DFT (LDA) predicts that Al3NbW2Ag2 [Pmm2, orthorhombic] (at 3 GPa) has a theoretical band gap of 0.0 eV. hybrid DFT (HSE06) gives Ba2PaBr8 [C2/m] a theoretical band gap of 3.2 eV. hybrid DFT (HSE06) predicts that Ni4IrCu [C2/m, monoclinic] has a theoretical band gap of 0.0 eV. GLLB-SC gives Ba2AlGaSn2H2 [P3m1] (+0.75% uniaxial strain along [0001]) a theoretical band gap of 0.7 eV.